{"formula": "orthorhombic Ag5Au6", "sg": "Immm, #71", "xc": "MACE-MPA-0 (machine-learned potential)", "cell volume [Å³]": 418.6, "number of atoms in the cell": 22}
{"formula": "Na8SF6", "sg": "R-3", "xc": "GGA-PBEsol", "cell volume (hexagonal axes) [Å³]": 714.8, "number of formula units Z": 3, "volume per atom [Å³]": 15.88}
{"formula": "tetragonal Al2NiPt2Ru3", "sg": "P4/mmm, #123", "xc": "PET-OMat-S (machine-learned potential)", "cell volume (8 atoms) [Å³]": 110.1}
{"formula": "monoclinic SnZrGe4Si2O16", "sg": "Cm, #8", "xc": "MACE-MPA-0+D3(BJ) (machine-learned potential)", "cell volume [Å³]": 473.3, "number of formula units Z": 2}
{"formula": "hexagonal AlTa2Ti2Sc3B8C2", "sg": "P-6m2, #187", "xc": "r²SCAN+rVV10", "cell volume (Z = 1) [Å³]": 192.2}
{"formula": "cubic SnNi2Pt", "sg": "Fm-3m, #225", "xc": "SevenNet-l3i5 (machine-learned potential)", "cell volume [Å³]": 225.9, "number of formula units Z": 4}
{"formula": "cubic Ti (titanium)", "sg": "Fm-3m, #225", "xc": "GGA-PBE", "cell volume [Å³]": 69.40, "number of atoms in the cell": 4}
{"formula": "monoclinic GaAgSe2O8", "sg": "C2/m, #12", "xc": "MACE-MPA-0 (machine-learned potential)", "cell volume [Å³]": 362.1, "number of formula units Z": 2}
{"formula": "Ti2CuAl", "sg": "P21/m", "xc": "EAM (force field)", "remark": "doubtful: it relaxed to a cell whose proportions differ from the given one's by over 8%", "cell volume (Z = 2) [Å³]": 128.3, "volume per atom [Å³]": 16.03}
{"formula": "trigonal ZnSe2 (zinc diselenide)", "sg": "P-3m1, #164", "xc": "PBE+D3(BJ)", "cell volume [Å³]": 58.61, "number of atoms in the cell": 3, "volume per atom [Å³]": 19.54}
{"formula": "monoclinic Al2In3As5", "sg": "C2/m, #12", "xc": "r²SCAN", "cell volume [Å³]": 421.6, "number of formula units Z": 2}
{"formula": "monoclinic Ga2B2AsPSb2", "sg": "C2, #5", "xc": "HSE", "cell volume (Z = 2) [Å³]": 311.6}
{"formula": "trigonal FeCrGe", "sg": "P-3m1, #164", "xc": "r²SCAN", "cell volume (Z = 2) [Å³]": 76.98, "volume per atom [Å³]": 12.83}
{"formula": "hexagonal SrCsSb", "sg": "P63/mmc, #194", "xc": "MACE-MPA-0 (machine-learned potential)", "cell volume [Å³]": 234.5, "number of atoms in the cell": 6}
{"formula": "rhombohedral SnLa2BaO6", "sg": "R3, #146", "xc": "r²SCAN", "cell volume (hexagonal axes, Z = 3) [Å³]": 507.1}
{"formula": "tetragonal Al4Ir5Zr", "sg": "P4/mmm, #123", "xc": "r²SCAN", "cell volume [Å³]": 142.3, "number of formula units Z": 1}
{"formula": "orthorhombic BeAg2SiO4", "sg": "Pca21, #29", "xc": "HSE", "cell volume (Z = 8) [Å³]": 717.4}
{"formula": "orthorhombic ZnHg3S2Te2", "sg": "Pmm2, #25", "xc": "Stillinger-Weber (force field)", "cell volume [Å³]": 221.2, "number of formula units Z": 1}
{"formula": "tetragonal GaNi6Mn", "sg": "P4/mmm, #123", "xc": "SevenNet-0 (machine-learned potential)", "cell volume [Å³]": 90.10, "number of formula units Z": 1}
{"formula": "ZrPt2Se6", "sg": "P-3m1", "xc": "GFN1-xTB (tight binding)", "remark": "doubtful: it relaxed to a cell whose proportions differ from the given one's by over 8%", "cell volume [Å³]": 182.2, "number of formula units Z": 1}
{"formula": "MgPd2Zn3", "sg": "P6/mmm", "xc": "HISS+SOC", "cell volume [Å³]": 97.57, "number of formula units Z": 1}
{"formula": "monoclinic VS2Cl2", "sg": "C2/m, #12", "xc": "r²SCAN+rVV10", "cell volume (20 atoms) [Å³]": 411.0}
{"formula": "florenskyite (FeTiP)", "xc": "r²SCAN", "cell volume (12 atoms) [Å³]": 150.8, "volume per atom [Å³]": 12.57}
{"formula": "CdSnSeTe", "sg": "R3m", "xc": "WC", "cell volume (hexagonal axes, Z = 3) [Å³]": 422.8}